DFT results

* N2 Se1 Zr2 (P6₃/mmc): PBEsol, with HSE06's band energies acoustic phonons' share of the holes' resistance, to the nearest 5% 0.00 %, momentum relaxation time of holes 55 fs, hole mobility along c, where the crystal is tetragonal, trigonal or hexagonal 160 cm²/(V s), hole mobility from full matrix elements, along the best axis 180 cm²/(V s), size of the Seebeck coefficient with 10¹⁸ holes per cm³, by that model 400 μV/K, holes' density-of-states mass on HSE06's bands 0.62 mₑ